First-principles data

- monoclinic Ga$_{2}$S$_{3}$ [Cc, no. 9]: PBEsol, with the gap widened to HSE06's electronic part of the relative permittivity after widening the bandgap to that of HSE06 5.2, static dielectric constant ε$_{0}$ with a scissor correction to the HSE06 gap 9.6
- delafossite AlCuO$_{2}$ [R$\bar{3}$m, no. 166]: PBEsol, with the gap widened to HSE06's electronic part of the relative permittivity after widening the bandgap to that of HSE06 4.7, static dielectric constant ε$_{0}$ with a scissor correction to the HSE06 gap 8.5